First-principles data

According to r2SCAN+rVV10 with HSE06 band edges, Cu on Al's site in Cu2Al2Te3Se (C2) (in the growth that favours it most) (remark: further charges may be stable) has a charge-state -2 formation energy (EF at the VB maximum) of 2.22 eV.

According to r2SCAN with HSE06 band edges, a nitrogen-site vacancy (VN) in CuAu-ordered AlGaN2 (growth conditions most conducive to defect formation) has a charge-state +3 formation energy (EF at the VB maximum) of -0.72 eV, a charge-state +2 formation energy (EF at the VB maximum) of -0.29 eV, a charge-state +1 formation energy (EF at the VB maximum) of 0.34 eV, a charge-state 0 formation energy (EF at the VB maximum) of 3.84 eV, a charge-state -1 formation energy (EF at the VB maximum) of 7.92 eV and a charge-state -2 formation energy (EF at the VB maximum) of 12.49 eV.

According to r2SCAN+rVV10 with HSE06 band edges, zirconium replacing indium (ZrIn) in Br3In (No. 148) (growth conditions most conducive to defect formation) has a charge-state +1 formation energy (EF at the VB maximum) of -2.29 eV, a charge-state 0 formation energy (EF at the VB maximum) of 0.67 eV, a charge-state -1 formation energy (EF at the VB maximum) of 4.17 eV, a charge-state -2 formation energy (EF at the VB maximum) of 8.13 eV and a charge-state -3 formation energy (EF at the VB maximum) of 12.19 eV.

At the r2SCAN with HSE06 band edges level, nickel replacing silver (NiAg) in Ag3BO3 (No. 167) (chemical potential limit: equilibrium with host decomposition phases) shows a charge-state +1 formation energy (EF at the VB maximum) of 1.17 eV, a charge-state 0 formation energy (EF at the VB maximum) of 2.51 eV and a charge-state -1 formation energy (EF at the VB maximum) of 5.02 eV.

At the r2SCAN with HSE06 band edges level, sulfur replacing oxygen (SO) in 2H-AgCoO2 (growth conditions most conducive to defect formation) shows a charge-state 0 formation energy (EF at the VB maximum) of 3.56 eV.

According to r2SCAN with HSE06 band edges, a gallium-on-strontium antisite (GaSr) in Ga6O14Sr5 (No. 14) (Wyck. 4e, frac. coords 0.16 0.09 0.47, defect's lowest-energy growth limit) has a charge-state 0 formation energy (EF at the VB maximum) of 1.82 eV and a charge-state -1 formation energy (EF at the VB maximum) of 5.07 eV.

At the r2SCAN with HSE06 band edges level, lanthanum replacing calcium (LaCa) in Ca2Ge7O16 (No. 117) (growth conditions most conducive to defect formation) (remark: further charges may be stable) shows a charge-state +1 formation energy (EF at the VB maximum) of -3.12 eV and a charge-state -1 formation energy (EF at the VB maximum) of 6.88 eV.

At the r2SCAN+rVV10 with HSE06 band edges level, a sulfur-site vacancy (VS) in S3Ti (No. 11) (Wyck. 2e, frac. coords 0.62 0.25 0.83, defect's lowest-energy growth limit) shows a charge-state 0 formation energy (EF at the VB maximum) of 0.23 eV.

According to r2SCAN with HSE06 band edges, iron replacing magnesium (FeMg) in Mg3MoN4 (No. 31) (4b lattice site, (x, y, z) = (0.25, 0.33, 0.5), host decomposition phases as chemical reservoirs) has a charge-state 0 formation energy (EF at the VB maximum) of 1.74 eV and a charge-state -1 formation energy (EF at the VB maximum) of 5.49 eV.

At the r2SCAN with HSE06 band edges level, a zinc-on-calcium antisite (ZnCa) in minrecordite C2CaO6Zn (growth conditions most conducive to defect formation) (remark: further charges may be stable) shows a charge-state 0 formation energy (EF at the VB maximum) of 0.43 eV.

According to r2SCAN with HSE06 band edges, magnesium replacing beryllium (MgBe) in BeCN2 (No. 119) (chemical potential limit: equilibrium with host decomposition phases) has a charge-state 0 formation energy (EF at the VB maximum) of 0.67 eV.

At the r2SCAN with HSE06 band edges level, an oxygen-site vacancy (VO) in HfNa2O7Si2 (No. 2) (Wyckoff 2i, x = 0.32, y = 0.78, z = 0.04, growth conditions giving the defect its lowest formation energy) shows a charge-state +2 formation energy (EF at the VB maximum) of -5.52 eV, a charge-state +1 formation energy (EF at the VB maximum) of -1.67 eV, a charge-state 0 formation energy (EF at the VB maximum) of 1.33 eV and a charge-state -1 formation energy (EF at the VB maximum) of 7.45 eV.

According to r2SCAN+rVV10 with HSE06 band edges, an antimony-on-aluminum antisite (SbAl) in AlGa2Sb3 (No. 119) (growth conditions most conducive to defect formation) has a charge-state +2 formation energy (EF at the VB maximum) of 0.59 eV, a charge-state +1 formation energy (EF at the VB maximum) of 0.91 eV, a charge-state 0 formation energy (EF at the VB maximum) of 1.67 eV, a charge-state -1 formation energy (EF at the VB maximum) of 2.88 eV, a charge-state -2 formation energy (EF at the VB maximum) of 4.18 eV and a charge-state -3 formation energy (EF at the VB maximum) of 5.66 eV.

At the r2SCAN with HSE06 band edges level, an aluminum-on-scandium antisite (AlSc) in Al7N8Sc (No. 8) (growth conditions most conducive to defect formation) (remark: further charges may be stable; Its formation energy is below zero at every Fermi level, so either the crystal takes up this defect in bulk, or a competing phase that would limit it isn't listed) shows a charge-state 0 formation energy (EF at the VB maximum) of -1.50 eV, a charge-state -1 formation energy (EF at the VB maximum) of 4.14 eV and a charge-state -2 formation energy (EF at the VB maximum) of 10.19 eV.

At the r2SCAN with HSE06 band edges level, interstitial O in Ag2CO3 (P21/m) (in equilibrium with the phases into which the crystal would decompose) shows a charge-state -2 formation energy (EF at the VB maximum) of 4.31 eV.

According to r2SCAN with HSE06 band edges, nitrogen replacing oxygen (NO) in O3W (No. 14) (Wyck. 4e, frac. coords 0.04 0.54 0.28, defect's lowest-energy growth limit) has a charge-state +3 formation energy (EF at the VB maximum) of -1.99 eV, a charge-state +2 formation energy (EF at the VB maximum) of -0.25 eV, a charge-state 0 formation energy (EF at the VB maximum) of 3.59 eV and a charge-state -1 formation energy (EF at the VB maximum) of 5.12 eV.